Calculated properties

Crystal; Symmetry; Method; Result
Ca2Rh5Ga2Ge; P4/mbm, No. 127; r2SCAN; "plasma frequency 2.57 eV; r.m.s. Fermi speed 4.10 ×10⁵ m/s; resistivity–mean free path product (ρλ) 33.6 ×10⁻¹⁶ Ω m²; lowest free-carrier plasma energy 2.57 eV; ω_p,max 2.59 eV; electrical resistivity times electron mean free path (ρ·λ) for transport along the best axis 32.5 ×10⁻¹⁶ Ω m²"
Ti6CoSn2; P-62m, No. 189; r2SCAN; "plasma frequency 1.92 eV; r.m.s. Fermi speed 2.23 ×10⁵ m/s; resistivity–mean free path product (ρλ) 34.9 ×10⁻¹⁶ Ω m²; lowest free-carrier plasma energy 0.93 eV; ω_p,max 3.06 eV; electrical resistivity times electron mean free path (ρ·λ) for transport along the best axis 16.1 ×10⁻¹⁶ Ω m²"
SrCa3Zn4; P4/mmm, No. 123; r2SCAN; "plasma frequency 5.30 eV; r.m.s. Fermi speed 6.54 ×10⁵ m/s; resistivity–mean free path product (ρλ) 12.2 ×10⁻¹⁶ Ω m²; lowest free-carrier plasma energy 5.15 eV; ω_p,max 5.38 eV; electrical resistivity times electron mean free path (ρ·λ) for transport along the best axis 12.2 ×10⁻¹⁶ Ω m²"
ThCu2; P6/mmm; r2SCAN; "plasma frequency 4.83 eV; r.m.s. Fermi speed 5.28 ×10⁵ m/s; resistivity–mean free path product (ρλ) 12.5 ×10⁻¹⁶ Ω m²; lowest free-carrier plasma energy 3.95 eV; ω_p,max 5.21 eV; electrical resistivity times electron mean free path (ρ·λ) for transport along the best axis 10.8 ×10⁻¹⁶ Ω m²"
LiSrRu2O8; C2/m, No. 12; r2SCAN; "plasma frequency 0.70 eV; r.m.s. Fermi speed 0.99 ×10⁵ m/s; resistivity–mean free path product (ρλ) 104 ×10⁻¹⁶ Ω m²; lowest free-carrier plasma energy 0.50 eV; ω_p,max 0.89 eV; electrical resistivity times electron mean free path (ρ·λ) for transport along the best axis 67.9 ×10⁻¹⁶ Ω m²"
RuAgZn; P4/nmm; r2SCAN; "plasma frequency 5.04 eV; r.m.s. Fermi speed 5.66 ×10⁵ m/s; resistivity–mean free path product (ρλ) 12.0 ×10⁻¹⁶ Ω m²; lowest free-carrier plasma energy 2.85 eV; ω_p,max 5.83 eV; electrical resistivity times electron mean free path (ρ·λ) for transport along the best axis 8.93 ×10⁻¹⁶ Ω m²"
LaRh2SnP; P4/nmm, No. 129; r2SCAN; "plasma frequency 3.69 eV; r.m.s. Fermi speed 5.22 ×10⁵ m/s; resistivity–mean free path product (ρλ) 19.8 ×10⁻¹⁶ Ω m²; lowest free-carrier plasma energy 3.23 eV; ω_p,max 3.90 eV; electrical resistivity times electron mean free path (ρ·λ) for transport along the best axis 17.0 ×10⁻¹⁶ Ω m²"
MgCu2Ag; Pmmn, No. 59; r2SCAN; "plasma frequency 7.69 eV; r.m.s. Fermi speed 11.0 ×10⁵ m/s; resistivity–mean free path product (ρλ) 9.56 ×10⁻¹⁶ Ω m²; lowest free-carrier plasma energy 7.12 eV; ω_p,max 8.53 eV; electrical resistivity times electron mean free path (ρ·λ) for transport along the best axis 7.93 ×10⁻¹⁶ Ω m²"
Hf4TiZn3; P4/mmm, No. 123; r2SCAN; "plasma frequency 2.34 eV; r.m.s. Fermi speed 2.40 ×10⁵ m/s; resistivity–mean free path product (ρλ) 24.2 ×10⁻¹⁶ Ω m²; lowest free-carrier plasma energy 1.50 eV; ω_p,max 2.67 eV; electrical resistivity times electron mean free path (ρ·λ) for transport along the best axis 19.1 ×10⁻¹⁶ Ω m²"
MgIr5Zn6; Immm, No. 71; r2SCAN; "plasma frequency 4.57 eV; r.m.s. Fermi speed 6.28 ×10⁵ m/s; resistivity–mean free path product (ρλ) 16.0 ×10⁻¹⁶ Ω m²; lowest free-carrier plasma energy 4.00 eV; ω_p,max 5.40 eV; electrical resistivity times electron mean free path (ρ·λ) for transport along the best axis 12.5 ×10⁻¹⁶ Ω m²"
LaNiSn2; Cmcm, No. 63; r2SCAN; "plasma frequency 3.95 eV; r.m.s. Fermi speed 5.47 ×10⁵ m/s; resistivity–mean free path product (ρλ) 18.5 ×10⁻¹⁶ Ω m²; lowest free-carrier plasma energy 3.36 eV; ω_p,max 4.25 eV; electrical resistivity times electron mean free path (ρ·λ) for transport along the best axis 16.2 ×10⁻¹⁶ Ω m²"
Ce3YN4; Cmmm, No. 65; r2SCAN; "plasma frequency 2.89 eV; r.m.s. Fermi speed 2.39 ×10⁵ m/s; resistivity–mean free path product (ρλ) 20.4 ×10⁻¹⁶ Ω m²; lowest free-carrier plasma energy 2.84 eV; ω_p,max 2.95 eV; electrical resistivity times electron mean free path (ρ·λ) for transport along the best axis 19.3 ×10⁻¹⁶ Ω m²"
Y4Rh2In5; P2/m; r2SCAN; "plasma frequency 3.82 eV; r.m.s. Fermi speed 5.03 ×10⁵ m/s; resistivity–mean free path product (ρλ) 18.5 ×10⁻¹⁶ Ω m²; lowest free-carrier plasma energy 3.04 eV; ω_p,max 4.67 eV; electrical resistivity times electron mean free path (ρ·λ) for transport along the best axis 13.8 ×10⁻¹⁶ Ω m²"
Zr2Rh; I4/mmm, No. 139; r2SCAN; "plasma frequency 3.99 eV; r.m.s. Fermi speed 4.01 ×10⁵ m/s; resistivity–mean free path product (ρλ) 13.5 ×10⁻¹⁶ Ω m²; lowest free-carrier plasma energy 3.47 eV; ω_p,max 4.22 eV; electrical resistivity times electron mean free path (ρ·λ) for transport along the best axis 12.3 ×10⁻¹⁶ Ω m²"
Sc3As; Cmcm, No. 63; r2SCAN; "plasma frequency 1.77 eV; r.m.s. Fermi speed 1.87 ×10⁵ m/s; resistivity–mean free path product (ρλ) 32.8 ×10⁻¹⁶ Ω m²; lowest free-carrier plasma energy 0.89 eV; ω_p,max 2.57 eV; electrical resistivity times electron mean free path (ρ·λ) for transport along the best axis 16.8 ×10⁻¹⁶ Ω m²"
ZrPtSi3; P2/m, No. 10; r2SCAN; "plasma frequency 3.20 eV; r.m.s. Fermi speed 5.08 ×10⁵ m/s; resistivity–mean free path product (ρλ) 26.9 ×10⁻¹⁶ Ω m²; lowest free-carrier plasma energy 2.28 eV; ω_p,max 3.69 eV; electrical resistivity times electron mean free path (ρ·λ) for transport along the best axis 20.6 ×10⁻¹⁶ Ω m²"
MgZrCuAu; F-43m, No. 216; r2SCAN; "plasma frequency 4.23 eV; r.m.s. Fermi speed 5.36 ×10⁵ m/s; resistivity–mean free path product (ρλ) 15.7 ×10⁻¹⁶ Ω m²"
Mn2Pd3Au4; C2/m, No. 12; r2SCAN; "plasma frequency 4.39 eV; r.m.s. Fermi speed 6.36 ×10⁵ m/s; resistivity–mean free path product (ρλ) 17.1 ×10⁻¹⁶ Ω m²; lowest free-carrier plasma energy 3.65 eV; ω_p,max 5.12 eV; electrical resistivity times electron mean free path (ρ·λ) for transport along the best axis 13.1 ×10⁻¹⁶ Ω m²"
Sc2ZrAlN; P4/mmm, No. 123; r2SCAN; "plasma frequency 3.74 eV; r.m.s. Fermi speed 4.33 ×10⁵ m/s; resistivity–mean free path product (ρλ) 15.7 ×10⁻¹⁶ Ω m²; lowest free-carrier plasma energy 3.49 eV; ω_p,max 4.20 eV; electrical resistivity times electron mean free path (ρ·λ) for transport along the best axis 12.9 ×10⁻¹⁶ Ω m²"
Fe4Ir5Zn; P4/mmm; r2SCAN; "plasma frequency 3.33 eV; r.m.s. Fermi speed 4.76 ×10⁵ m/s; resistivity–mean free path product (ρλ) 21.8 ×10⁻¹⁶ Ω m²; lowest free-carrier plasma energy 2.96 eV; ω_p,max 3.50 eV; electrical resistivity times electron mean free path (ρ·λ) for transport along the best axis 20.5 ×10⁻¹⁶ Ω m²"
ScMoMn4; F-43m; r2SCAN; "plasma frequency 1.67 eV; r.m.s. Fermi speed 1.32 ×10⁵ m/s; resistivity–mean free path product (ρλ) 24.9 ×10⁻¹⁶ Ω m²"
Lu6Ni2Sn; Immm; r2SCAN; "plasma frequency 1.49 eV; r.m.s. Fermi speed 1.79 ×10⁵ m/s; resistivity–mean free path product (ρλ) 44.6 ×10⁻¹⁶ Ω m²; lowest free-carrier plasma energy 1.36 eV; ω_p,max 1.63 eV; electrical resistivity times electron mean free path (ρ·λ) for transport along the best axis 40.5 ×10⁻¹⁶ Ω m²"
RhIr2Ga3; P4/mmm; r2SCAN; "plasma frequency 4.73 eV; r.m.s. Fermi speed 6.56 ×10⁵ m/s; resistivity–mean free path product (ρλ) 17.5 ×10⁻¹⁶ Ω m²; lowest free-carrier plasma energy 4.46 eV; ω_p,max 4.85 eV; electrical resistivity times electron mean free path (ρ·λ) for transport along the best axis 16.2 ×10⁻¹⁶ Ω m²"
Zr3Au4Ge4; Pm, No. 6; r2SCAN; "plasma frequency 1.01 eV; r.m.s. Fermi speed 2.10 ×10⁵ m/s; resistivity–mean free path product (ρλ) 116 ×10⁻¹⁶ Ω m²; lowest free-carrier plasma energy 0.90 eV; ω_p,max 1.12 eV; electrical resistivity times electron mean free path (ρ·λ) for transport along the best axis 92.1 ×10⁻¹⁶ Ω m²"
Sc4Au3Al; R-3m, No. 166; r2SCAN; "plasma frequency 3.67 eV; r.m.s. Fermi speed 4.32 ×10⁵ m/s; resistivity–mean free path product (ρλ) 16.7 ×10⁻¹⁶ Ω m²; lowest free-carrier plasma energy 2.79 eV; ω_p,max 4.04 eV; electrical resistivity times electron mean free path (ρ·λ) for transport along the best axis 14.2 ×10⁻¹⁶ Ω m²"
Mg2Sn3; Imma, No. 74; r2SCAN; "plasma frequency 7.58 eV; r.m.s. Fermi speed 11.6 ×10⁵ m/s; resistivity–mean free path product (ρλ) 10.8 ×10⁻¹⁶ Ω m²; lowest free-carrier plasma energy 7.11 eV; ω_p,max 8.08 eV; electrical resistivity times electron mean free path (ρ·λ) for transport along the best axis 9.64 ×10⁻¹⁶ Ω m²"
Ti3RhC; Cmcm, No. 63; r2SCAN; "plasma frequency 2.81 eV; r.m.s. Fermi speed 1.93 ×10⁵ m/s; resistivity–mean free path product (ρλ) 13.4 ×10⁻¹⁶ Ω m²; lowest free-carrier plasma energy 2.43 eV; ω_p,max 3.02 eV; electrical resistivity times electron mean free path (ρ·λ) for transport along the best axis 11.7 ×10⁻¹⁶ Ω m²"
Ba4Pt3; I-43d, No. 220; r2SCAN; "plasma frequency 2.00 eV; r.m.s. Fermi speed 3.40 ×10⁵ m/s; resistivity–mean free path product (ρλ) 46.3 ×10⁻¹⁶ Ω m²"
La3Mg7Al4; C2/m, No. 12; r2SCAN; "plasma frequency 2.37 eV; r.m.s. Fermi speed 3.87 ×10⁵ m/s; resistivity–mean free path product (ρλ) 36.3 ×10⁻¹⁶ Ω m²; lowest free-carrier plasma energy 2.01 eV; ω_p,max 2.65 eV; electrical resistivity times electron mean free path (ρ·λ) for transport along the best axis 30.8 ×10⁻¹⁶ Ω m²"
ScNb3Sn2C2; P3m1, No. 156; r2SCAN; "plasma frequency 4.19 eV; r.m.s. Fermi speed 5.16 ×10⁵ m/s; resistivity–mean free path product (ρλ) 15.5 ×10⁻¹⁶ Ω m²; lowest free-carrier plasma energy 2.09 eV; ω_p,max 4.92 eV; electrical resistivity times electron mean free path (ρ·λ) for transport along the best axis 11.6 ×10⁻¹⁶ Ω m²"
YPtGeSi; Cmcm, No. 63; r2SCAN; "plasma frequency 4.61 eV; r.m.s. Fermi speed 7.73 ×10⁵ m/s; resistivity–mean free path product (ρλ) 18.7 ×10⁻¹⁶ Ω m²; lowest free-carrier plasma energy 3.56 eV; ω_p,max 5.43 eV; electrical resistivity times electron mean free path (ρ·λ) for transport along the best axis 14.4 ×10⁻¹⁶ Ω m²"
Mg14ZnIn; P4/mmm, No. 123; r2SCAN; "plasma frequency 7.10 eV; r.m.s. Fermi speed 10.4 ×10⁵ m/s; resistivity–mean free path product (ρλ) 10.6 ×10⁻¹⁶ Ω m²; lowest free-carrier plasma energy 7.07 eV; ω_p,max 7.14 eV; electrical resistivity times electron mean free path (ρ·λ) for transport along the best axis 10.6 ×10⁻¹⁶ Ω m²"